## Fm-3m AcH2(111) on Pnma BaCu2S2(101)
r2SCAN+rVV10 results
remark: this method failed a lab check: work of separation
work of interfacial separation: 1.21 J/m^2

## K2Li2CdF6 (C2/m)
r2SCAN shifted to the HSE06 gap results
b-axis refractive index at 589 nm: 1.40
principal refractive index at 589 nm (6° from a): 1.41
refractive index at 589 nm nearly normal to the ab plane: 1.42

## HgTcO4Cl (#12)
r2SCAN+rVV10 shifted to the HSE06 gap results
long-wavelength refractive index: 2.05
clamped-ion dielectric permittivity ε(∞): 4.21
refractive index n (λ = 589 nm): 2.13
long-wavelength birefringence: 0.143
birefringence Δn at 589 nm: 0.159
Abbe coefficient: 18

## Ba2AmTeO6 (R-3)
r²SCAN results
Fermi-level DOS including spin-orbit effects: 0.14 per eV per atom

## Ag (Fm-3m), In migration by the vacancy mechanism, fcc, on Ag's site, paired with a vacancy of Ag
r²SCAN results
3D migration barrier: 0.64 eV
maximum E_saddle among steps that move the dopant: 0.43 eV
Q (diffusion): 1.37 eV
vacancy formation energy: 0.86 eV
Eb (solute–vacancy, positive = attractive): 0.13 eV
experimental value: Ag (Fm-3m): activation energy of diffusion 40.6 kcal/mol (for In, infinite dilution)

## In2TeO6 (indium tellurate) (#150)
r²SCAN results
electron effective mass m*: 0.25 m₀

## MgNi6As4 (#187)
r²SCAN results
Fermi-level density of states: 0.51 per eV per atom

## 36H-SiC (P3m1), -1.5% biaxial strain in the (0001) plane
HSE results
ε⊥ (normal to the (0001) plane): 0.311 %

## V12CoSi3 (#47)
r²SCAN results
calculated band gap Eg: 0.00 eV

## CsK2At3(10-10) surface (#164), 9.0 Å thick
HSE results
surface IP: 5.10 eV

## CsBiMnCl6 (#149)
HSE results
maximum absolute site-projected moment within Mn spheres: 4.51 Bohr magnetons

## amorphous Ge48Se32S20
r2SCAN+rVV10 results
remark: a learned potential made the glass
harmonic heat capacity at 500 K: 0.366 J/g·K
harmonic heat capacity at 600 K: 0.369 J/g·K

## AgCuIn2Te4 (#82)
HSE results
mean atomic volume: 32.3 Å³ per atom

## Sr2MnO2Cl2 (I4/mmm), -0.8% uniaxial strain along [001]
PBEsol+SOC results
calculated band gap Eg: 0.00 eV

## pyrochlore yttrium hafnate
SCAN+rVV10 results
mean atomic volume: 12.8 Å³ per atom

## Ba4SSe3(11-20) surface (#166), 9.2 Å thick
LDA results
remark: doubtful: it includes the strain energy of another functional's geometry
surface energy per unit area: 0.76 J/m^2

## Sc5NiIn4 (#123)
r²SCAN results
absorption cross section per unit volume of a small sphere in water from 400 to 700 nm: 15 μm²/μm³
absorption cross section per unit volume of a small sphere in water from 700 to 1350 nm: 7.8 μm²/μm³

## C9H9F3N4O4 (#2)
r2SCAN+rVV10 results
shortest H–N distance: 1.03 angstrom
shortest H–O distance: 1.04 angstrom
shortest C–H distance: 1.08 angstrom
shortest C–O distance: 1.21 angstrom
shortest C–F distance: 1.33 angstrom
shortest C–N distance: 1.33 angstrom

## CsAg2Br3 (#63)
r2SCAN+rVV10 results
formation energy relative to the convex hull: 21 meV atom⁻¹
cohesion energy: 2.89 eV/atom
crystallographic density Dx: 4.97 g cm⁻³

## Ag6Te2Se (C2/m)
r2SCAN + SOC results
remark: The undoped crystal's own electrons and holes change the coefficient by 10 μV/K or more up to 10¹⁹ per cm³ at 300 K, up to 10²⁰ at 600 K and up to 10²⁰ at 900 K, and the second set's often at heavier doping and lower temperature too. Those values, of which some even have their sign reversed, hang on the gap, and on giving electrons and holes the same relaxation time. r2SCAN usually makes a gap too narrow. HSE06 gives these bands a gap of 0.07 eV
undoped electrical conductivity over relaxation time at room temperature: 0.41 ×10¹⁸ per Ω m s
undoped electrical conductivity over relaxation time at 600 K: 1.8 ×10¹⁸ per Ω m s
undoped electrical conductivity over relaxation time at 900 K: 3.8 ×10¹⁸ per Ω m s

## Sr6P2NCl3 (#12)
r2SCAN+rVV10 results
average net Bader charge per Sr atom: 1.45 e
average net Bader charge per P atom: -2.01 e
average net Bader charge per N atom: -2.03 e
average net Bader charge per Cl atom: -0.89 e

## Pt2Co (#139)
r²SCAN results
density of states N(E) averaged over approximately EF ± 0.4 eV: 0.762 states/eV per atom
degree of spin polarisation around EF: -48.05 %
highest spin moment of any atom: 2.249 Bohr magnetons
orbital part of the moment on the most strongly magnetic element: 0.069 Bohr magnetons

## CuIn2AsSe2 (I-4m2)
r2SCAN+rVV10 results
elastic constant C11: 104 GPa
elastic constant C12: 32.4 GPa
elastic constant C13: 52.5 GPa
elastic constant C33: 80.2 GPa
elastic constant C44: 33.2 GPa
elastic constant C66: 14.9 GPa

## MoF5 (molybdenum pentafluoride) (#57)
r2SCAN+U+rVV10 shifted to the HSE06 gap results
calculated energy difference ΔE (absorption onset minus band gap): 0.44 eV
E_onset (direct absorption, α = 10/μm): 3.99 eV
optical absorption coefficient for vertical transitions at a wavelength of 589 nm: 0.00 per μm
maximum theoretical PV efficiency for a 0.5-micrometer-thick absorber (direct absorption only): 2.8 %